| Crystal | Symmetry | Functional | Result |
|---|---|---|---|
| scandium bromide ScBr2 | Fm-3m | PET-OMat-S (machine-learned potential) | conventional cell volume (Z = 4) 321.6 Å³; volume per atom 26.80 Å³ |
| Ga2Al3N3P2 | R3m | MS-B86bl | conventional cell volume (hexagonal axes) 433.1 Å³; number of formula units Z 3 |